We ran PBEsol+DMFT on Pd₆SbTe₂ in I4mm and found that its electronic specific heat coefficient is 9.018 mJ/(mol K²).
We ran r2SCAN on Sr₂Pd₄AlGe₃ in P4̄m2 and found that its energy above the convex hull is 52 meV/atom, its cohesive energy of the solid is 4.26 eV atom⁻¹, its total DOS at the Fermi energy is 0.52 per eV per atom, its unenhanced Sommerfeld coefficient γ is 12.2 mJ/(mol K²) and its volumetric mass density is 7.13 g/cc.
When MgCu₃Si₂ in Immm is calculated with r2SCAN, the energy above the convex hull is 97 meV/atom, the cohesive energy of the solid is 3.85 eV atom⁻¹, the total DOS at the Fermi energy is 0.27 per eV per atom, the unenhanced Sommerfeld coefficient γ is 3.90 mJ/(mol K²) and the volumetric mass density is 5.39 g/cc.
We ran PET-OMAD-S (machine-learned potential) on NbMo3 in P4/mmm and found that its S_298.15 is 115.68 J/(mol K).
When CaFe₂Si₂ (101) in I4/mmm (3.6 Å thick layer) is calculated with PBEsol+DMFT, the electronic specific heat coefficient is 92.50 mJ/(mol K²).
We ran r2SCAN on SrIrAlSi2 in I-4m2 and found that its energy above the convex hull is 76 meV/atom, its cohesive energy of the solid is 5.00 eV atom⁻¹, its total DOS at the Fermi energy is 0.28 per eV per atom, its unenhanced Sommerfeld coefficient γ is 3.30 mJ/(mol K²), its volumetric mass density is 6.70 g/cc and its ΔEf with SOC is -0.622 eV atom⁻¹.
We ran r2SCAN on MgRuIn₂ in Cmcm and found that its energy above the convex hull is 81 meV/atom, its cohesive energy of the solid is 3.32 eV atom⁻¹, its total DOS at the Fermi energy is 0.25 per eV per atom, its unenhanced Sommerfeld coefficient γ is 2.36 mJ/(mol K²) and its volumetric mass density is 7.52 g/cc.
We ran r2SCAN on LaZn2InAl in I-4m2 and found that its energy above the convex hull is 16 meV/atom, its cohesive energy of the solid is 3.07 eV atom⁻¹, its total DOS at the Fermi energy is 0.29 per eV per atom, its unenhanced Sommerfeld coefficient γ is 3.40 mJ/(mol K²) and its volumetric mass density is 6.46 g/cc.